{"compound": "orthorhombic Gd2CrMo2O12 (110)", "space_group": "Pba2", "method": "the study of adsorption in HSE06+D4 (starting from r2SCAN's structures)", "adsorption energy ΔE_H calculated with HSE06+D4 [eV]": -1.46}
{"compound": "orthorhombic Hf3AlN (130)", "space_group": "Cmcm", "method": "the study of adsorption in HSE06+D4 (starting from r2SCAN's structures)", "adsorption energy ΔE_H calculated with HSE06+D4 [eV]": -1.42}